Within PBEsol+SOC, AuCuPd6 in P2/m, no. 10 (fixed Ni6CuAu cell) is found to have a N(E) within ~0.2 eV of EF of 1.100 states/eV per atom. the KTaO3/KSbO3 interface on a (001) SrTiO3 substrate was studied in a dielectric-dependent hybrid + spin-orbit coupling (remark: this method failed a lab check: barrier for electrons), where its CBO (second layer relative to the first layer) equals -2.577 eV. Within r²SCAN, Li3Nb4 in P6/mmm, no. 191 (remark: without LO-TO splitting) is found to have a highest phonon wavenumber at q = 0 (without LO–TO splitting) of 577 cm^-1. Experimentally, RhO2 (P42/mnm) has a density of 7.2 g/cm³. Within r²SCAN, rhodium dioxide in P4_2/mnm, no. 136 is found to have a shear modulus of 87.8 GPa, an elastic modulus of 236 GPa, a Poisson's ratio of 0.35, a density of 7.18 g/cm³, an inverse volume compressibility of 251 GPa and a universal elastic anisotropy (AU) of 6.5. Within r2SCAN + spin-orbit coupling, hole-type charge carriers in Sn2CaF6 in P-1, no. 2 is found to have a thermoelectric power at 300 K and a carrier density of 1e+18 cm⁻³ of 656 μV/K, a thermoelectric power at 300 K and a carrier density of 1e+19 cm⁻³ of 458 μV/K, a thermoelectric power at 300 K and a carrier density of 1e+20 cm⁻³ of 263 μV/K and a thermoelectric power at 300 K and a carrier density of 1e+21 cm⁻³ of 88 μV/K. Within r²SCAN, InRuHf2 in P4/mmm, no. 123 is found to have a shortest Hf–Ru distance of 2.77 Å and a shortest In–In distance of 3.14 Å. Within r²SCAN, Al3MnSc2 in P6_3/mmc, no. 194 is found to have a Js of 0.37 T and a DOS spin polarization at EF of 1 %. Ba3MoO6 in C2/m was studied in GW (G₀W₀@r2SCAN), where its calculated bandgap equals 3.6 eV. Within MACE-MPA-0 (machine-learned potential), Co3Si in P6_3/mmc, no. 194 (uniaxially strained by +1.5% along [1-100]) is found to have a volume per atom of 11 Å³/atom. The V_{Ga}–H_{i} complex in gallium antimonide was studied in HSE, where its ε(-/2-) − Ev equals 0.24 eV and its Ec − ε(-/2-) equals 0.52 eV. SnNdRbBr6 in P312, no. 149 was studied in r2SCAN+rVV10, where its mean Bader effective charge QB of Rb equals 0.86 e, its mean Bader effective charge QB of Nd equals 2.05 e, its mean Bader effective charge QB of Sn equals 1.22 e and its mean Bader effective charge QB of Br equals -0.69 e. IrB3 in P-6m2, no. 187 was studied in r²SCAN, where its spectral width of the hyperbolic regime equals 0.22 eV and its average imaginary part of the interband relative permittivity (800–2500 nm) equals 13. In experiments on LaPO4 (P21/c), the band gap is 8.7 eV. lanthanum orthophosphate in I4_1/amd, no. 141 was studied in HSE, where its calculated min. direct gap equals 7.29 eV and its calculated band gap with SOC equals 7.30 eV. Sc2SeO6 in P321 was studied in r²SCAN, where its C11 equals 276 GPa, its C12 equals 122 GPa, its C13 equals 131 GPa, its C33 equals 251 GPa, its C44 equals 77.0 GPa and its C14 equals -0.8 GPa. The Se_{Te} defect in Ga2CuAgTe2Se2 in C2, no. 5 (in the growth regime where the defect forms most readily) was studied in r2SCAN+rVV10 with HSE06 band edges, where its defect formation energy of the 0 charge state for EF at the valence band edge equals 0.00 eV. Cr3Fe3Si2P in P-62m was studied in r²SCAN, where its density equals 6.33 g/cm³, its ΔE vs. competing phases equals 58 meV atom⁻¹, its E_coh per atom equals 4.39 eV/atom and its electronic DOS g(EF) equals 0.28 per eV per atom. Eu2Mn5Al12 in R-3m was studied in r²SCAN (remark: metallic, and in good metals electrons carry most of the heat), where its ratio of bulk modulus to shear modulus equals 1.33, its speed of longitudinal sound waves equals 5.90 km/s, its shear wave velocity equals 3.62 km/s, its mean sound velocity vm equals 3.99 km/s, its θ_Debye equals 463 K and its glass limit of κ_lat equals 1.1 W/m·K. In16PdGe16Te47 in Cm, no. 8 was studied in r2SCAN+rVV10, where its total magnetic moment per atom equals 0.0 μ_B/atom. The (1 0 0) surface plane of TiRb3F7 in P4/mbm, no. 127 (outermost layer Rb, subsurface F, from the bulk band edges) was studied in HSE, where its surface ionization energy equals 7.5 eV. The N_{O} defect in VTa9O25 in I-4, no. 82 (8g (0.06, 0.43, 0.49), in the defect's most favourable growth limit) was studied in r2SCAN with HSE06 band edges (remark: further charges may be stable), where its formation energy with the Fermi level at midgap equals 3.18 eV. oxygen difluoride in Pnma, no. 62 was studied in r2SCAN+rVV10 shifted to the HSE06 gap, where its refractive index along the a axis at 589 nm equals 1.60, its refractive index nb at 589 nm equals 1.26 and its real part of the refractive index for E ∥ c at 589 nm equals 1.45. rubidium calcium carbonate fluoride in P-62m, no. 189 was studied in r²SCAN, where its F_vib including zero-point energy at 50 K equals 78 meV atom⁻¹, its F_vib including zero-point energy at 100 K equals 75 meV atom⁻¹, its F_vib including zero-point energy at 200 K equals 60 meV atom⁻¹, its F_vib including zero-point energy at 298 K equals 38 meV atom⁻¹, its F_vib including zero-point energy at 600 K equals -66 meV atom⁻¹ and its F_vib including zero-point energy at 1000 K equals -255 meV atom⁻¹. Within PET-OMat-S (machine-learned potential), ZnCa2NAs in P2_1/m, no. 11 is found to have a B0 of 58 GPa. NpCe3Li3S8 in R-3m, no. 166 was studied in r²SCAN, where its electron effective mass in the ab plane equals 4.4 m₀ and its c-axis electron effective mass equals 31 m₀.